DFT results

## hexagonal phosphorus(V) oxide
r²SCAN+rVV10 results
density: 2.47 g cm⁻³
energy of cohesion: 5.15 eV atom⁻¹
observed: density 2.3 g/cm³ (H-form), cohesive energy 4.9512 eV per atom (hexagonal, 0 K)

## Ir3Pt7Ge2 (space group P3m1)
r²SCAN+rVV10 results
density: 19.49 g cm⁻³
energy relative to the most stable decomposition products: 181 meV/atom
energy of cohesion: 6.12 eV atom⁻¹
DOS(EF): 0.99 per eV per atom

## rhombohedral UB6O12 (space group R-3)
r2SCAN results
density: 3.02 g cm⁻³
energy relative to the most stable decomposition products: 76 meV/atom
energy of cohesion: 6.66 eV atom⁻¹

## orthorhombic ZnFeMoO4 (space group Imma)
r²SCAN+U results
density: 5.87 g cm⁻³
energy relative to the most stable decomposition products: 3 meV/atom

## triclinic Bi4Rh6O19 (space group P1)
r2SCAN results
density: 7.98 g cm⁻³
energy relative to the most stable decomposition products: 106 meV/atom
energy of cohesion: 4.26 eV atom⁻¹
DOS(EF): 0.35 per eV per atom

## monoclinic BaPbTiSe4 (space group P21/m)
r2SCAN results
density: 5.479 g cm⁻³
mean nearest-neighbour distance: 2.591 Å
a-axis length: 7.162 Å
b: 7.119 Å
c: 8.828 Å
β (conventional cell): 107.5 deg

## orthorhombic CsCuThTe3 (space group Cmcm)
r²SCAN+rVV10 results
density: 6.23 g cm⁻³
energy relative to the most stable decomposition products: -41 meV/atom
energy of cohesion: 4.29 eV atom⁻¹

## orthorhombic PdAu2In3 (space group Cmmm)
r2SCAN results
remark: elastically unstable
density: 11.4 g cm⁻³

## tetragonal NaAlS2 (space group I-42d)
r2SCAN results
density: 2.10 g cm⁻³
energy relative to the most stable decomposition products: -56 meV/atom
energy of cohesion: 4.07 eV atom⁻¹

## a-Si0.62B0.26Mg0.12O0.55N0.8
r²SCAN+rVV10 results
remark: a learned potential made the glass
density: 2.703 g cm⁻³
Young's modulus: 160.576 GPa
average cation coordination number: 3.802
bond length averaged over all bonds: 1.704 Å
energy of formation ΔEf: -1.726 eV atom⁻¹

## Na5Nd4Ge4O16F (space group I-4)
r2SCAN results
density: 5.06 g cm⁻³
energy relative to the most stable decomposition products: 4 meV/atom

## Cd4GeSiO8 (space group P2/m)
r2SCAN results
density: 7.155 g cm⁻³
mean nearest-neighbour distance: 1.979 Å
a-axis length: 5.490 Å
b: 2.976 Å
c: 9.637 Å
β (conventional cell): 90.44 deg